rhombohedral PbMg3Ti4O12 (R-3) by DFT-r2SCAN => mass per unit volume 4.65 g/cm3, E_compound − E_competing phases 9 meV per atom, E_coh 6.10 eV per atom
orthorhombic Ba5Ir2O10 (C2221) by PBEsol+U => wavenumber of the highest-lying longitudinal polar phonon 701 cm^-1
tetragonal Nb3F7 (001) surface (I4/mmm) by r2SCAN+rVV10 => surface energy per unit area 0.18 J/m^2
tetragonal Ti2WGe2 (P4/mbm), spin-orbit: if heavy by the Boltzmann equation for a metal (r2SCAN, scaled by Ziman's formula, with PBEsol's spin-orbit correction) => phonon-limited resistivity at 77 K from the Ziman formula (r2SCAN, including any spin-orbit correction) 9.22 micro-ohm cm
BN(0001) (P63/mmc) with a RbO(011) (Immm) overlayer by r2SCAN+rVV10 with HSE06 band edges => valence band offset of the film with respect to the substrate 3.83 eV, conduction band offset of the film with respect to the substrate 1.82 eV
tetragonal Y2Cu2In (P4/mbm) by DFT-r2SCAN => largest phonon frequency in the Brillouin zone 196 cm^-1, ⟨ω_ph⟩ 121 cm^-1, Debye temp. (from avg. phonon frequency) 231 K, largest phonon band gap 0 cm^-1, zero-point energy (ZPE) 22.4 meV per atom, specific heat at constant volume at 298 K 0.288 kJ/(kg K)
rhombohedral Zn2FeV3O8 (R-3m) by r2SCAN+U => Pugh's ratio B/G 2.69, longitudinal sound velocity 7.33 km s⁻¹, transverse speed of sound 3.65 km s⁻¹, average acoustic velocity 4.10 km s⁻¹, Debye temp. 554 K, minimal lattice thermal conductivity (k_min) 1.7 W/m·K
Hf2Si on Si(111), with segregated Te by r2SCAN with HSE06 band edges (remark: this method failed its lab check) => n-type barrier height 0.28 eV, p-type barrier height 0.84 eV
monoclinic BaYAgO3 (P21/m) by DFT-r2SCAN => electron effective mass in a direction tilted 17 degrees from the c axis 0.56 m₀, electron mass parallel to the b-axis 0.89 m₀, m_n* at 17° to the bc-plane normal 1.2 m₀
cubic ScNi4Sn (F-43m) by DFT-r2SCAN => magnetic moment 0.00 μB per atom
hexagonal Pm(OH)3 (P63/m) by r2SCAN shifted to the HSE06 gap => ordinary refractive index at 589 nm 1.75, refractive index n_c at 589 nm 1.78
orthorhombic HfCrCo (Amm2) by DFT-r2SCAN => absolute local spin moment on Hf including SOC 0.20 μ_B, total spin mag. moment incl. SO coupling 2.09 μB per formula unit